Compound	Symmetry	Functional	Band gap of the bands used, in HSE06 with spin-orbit coupling [eV]
Zn2Si2AsP3	C2, No. 5	r2SCAN's bands fitted to HSE06's (with spin-orbit coupling)	1.88